Ba4RhAuZn2 (P-6m2) by r²SCAN+rVV10 → 450 nm reflectance 49 %, 550 nm reflectance 48 %, 633 nm reflectance 52 %, 650 nm reflectance 53 %
CaYZnGa (F-43m) by r2SCAN → 450 nm reflectance 61 %, 550 nm reflectance 55 %, 633 nm reflectance 50 %, 650 nm reflectance 49 %
Li2RhPtCd2In2 (P-4m2) by r2SCAN → 450 nm reflectance 42 %, 550 nm reflectance 49 %, 633 nm reflectance 64 %, 650 nm reflectance 67 %
Sr2IrSbN (P4/mmm) by r²SCAN+rVV10 → 450 nm reflectance 40 %, 550 nm reflectance 47 %, 633 nm reflectance 49 %, 650 nm reflectance 50 %
La3PtAg2 (Cmmm) by r2SCAN → 450 nm reflectance 45 %, 550 nm reflectance 53 %, 633 nm reflectance 49 %, 650 nm reflectance 49 %
CaFeB (P4/nmm) by r²SCAN+rVV10 → 450 nm reflectance 36 %, 550 nm reflectance 34 %, 633 nm reflectance 36 %, 650 nm reflectance 37 %
Nb3In (P4/mmm) by r2SCAN → 450 nm reflectance 53 %, 550 nm reflectance 61 %, 633 nm reflectance 61 %, 650 nm reflectance 61 %
SrPt4Ge12 (Im-3) by r2SCAN → 450 nm reflectance 50 %, 550 nm reflectance 44 %, 633 nm reflectance 46 %, 650 nm reflectance 49 %
Cu2AgGa (Pmmn) by r2SCAN → 450 nm reflectance 41 %, 550 nm reflectance 71 %, 633 nm reflectance 84 %, 650 nm reflectance 85 %
Ni2SiP (P21/c) by r2SCAN → 450 nm reflectance 44 %, 550 nm reflectance 47 %, 633 nm reflectance 49 %, 650 nm reflectance 49 %
RhIn5 (I4/mcm) by r2SCAN → 450 nm reflectance 61 %, 550 nm reflectance 65 %, 633 nm reflectance 65 %, 650 nm reflectance 64 %
Fe2Co2Al (R-3m) by r2SCAN → 450 nm reflectance 49 %, 550 nm reflectance 54 %, 633 nm reflectance 57 %, 650 nm reflectance 56 %
La2ScRh4Ga3 (P-4m2) by r2SCAN → 450 nm reflectance 50 %, 550 nm reflectance 52 %, 633 nm reflectance 50 %, 650 nm reflectance 51 %
TaPd4Au3 (C2/m) by r2SCAN → 450 nm reflectance 63 %, 550 nm reflectance 57 %, 633 nm reflectance 56 %, 650 nm reflectance 57 %
YSc2AuC (P4/mmm) by r2SCAN → 450 nm reflectance 47 %, 550 nm reflectance 41 %, 633 nm reflectance 43 %, 650 nm reflectance 43 %
VW2Ir3 (Pmmm) by r2SCAN → 450 nm reflectance 60 %, 550 nm reflectance 58 %, 633 nm reflectance 56 %, 650 nm reflectance 56 %
Ti2AgSn (P4/mmm) by r2SCAN → 450 nm reflectance 49 %, 550 nm reflectance 49 %, 633 nm reflectance 50 %, 650 nm reflectance 50 %
HfCo2Ni (P4/mmm) by r2SCAN → 450 nm reflectance 58 %, 550 nm reflectance 60 %, 633 nm reflectance 58 %, 650 nm reflectance 58 %
Ti4GaSn (C2/m) by r2SCAN → 450 nm reflectance 51 %, 550 nm reflectance 53 %, 633 nm reflectance 53 %, 650 nm reflectance 53 %
Nb4Zn5 (I4/mmm) by r2SCAN → 450 nm reflectance 50 %, 550 nm reflectance 51 %, 633 nm reflectance 50 %, 650 nm reflectance 51 %
Mg4ZnSn (R-3m) by r2SCAN → 450 nm reflectance 63 %, 550 nm reflectance 44 %, 633 nm reflectance 28 %, 650 nm reflectance 26 %
Mg2PdPt (I4/mmm) by r2SCAN → 450 nm reflectance 55 %, 550 nm reflectance 65 %, 633 nm reflectance 69 %, 650 nm reflectance 70 %
V2WMn (F-43m) by r2SCAN → 450 nm reflectance 58 %, 550 nm reflectance 64 %, 633 nm reflectance 63 %, 650 nm reflectance 62 %
ZrPtCuIn (F-43m) by r2SCAN → 450 nm reflectance 45 %, 550 nm reflectance 44 %, 633 nm reflectance 49 %, 650 nm reflectance 53 %